First-principles data

MoO$_3$ [Pnna, #52] by r²SCAN+SOC -> unit cell volume (Z = 4) 219.1 Å³, volume per atom 13.70 Å³
Cd$_2$O$_3$ [R$\bar{3}$m, #166] by r2SCAN -> unit cell volume (hexagonal axes, 15 atoms) 195.4 Å³
cubic perovskite LaScO$_3$ [Pm$\bar{3}$m, #221] by SevenNet-0 (machine-learned potential) -> unit cell volume 67.77 Å³, number of atoms in the cell 5, volume per atom 13.55 Å³
NaHNb$_2$O$_6$ [R3, #146] by PBE -> unit cell volume (hexagonal axes, 30 atoms) 368.1 Å³
SrSnSe3 [Pm-3m] by LAK -> unit cell volume (5 atoms) 151.4 Å³, volume per atom 30.28 Å³
Pd$_6$RhCr [P4/mmm, #123] by SevenNet-l3i5 (machine-learned potential) -> unit cell volume (Z = 1) 120.1 Å³, volume per atom 15.02 Å³
MoVTe$_4$ [P$\bar{6}$m2, #187] by rev-vdW-DF2 -> unit cell volume 151.1 Å³, number of formula units Z 1, volume per atom 25.18 Å³
Sc$_2$YSiC [P4/mmm, #123] by r2SCAN -> unit cell volume (5 atoms) 94.55 Å³
GaPtPdTi [F$\bar{4}$3m, #216] by r2SCAN -> unit cell volume 241.0 Å³, number of formula units Z 4
ZnSiO$_3$ [R32, #155] by rigid-ion Morse (force field) -> unit cell volume (hexagonal axes, Z = 6) 268.6 Å³
RuSc$_6$Se$_2$ [P$\bar{6}$2m, #189] by r2SCAN -> unit cell volume (9 atoms) 181.0 Å³, volume per atom 20.11 Å³
tetragonal Na3PS4 [P-421c] by r²SCAN+rVV10 -> unit cell volume (Z = 2) 330.6 Å³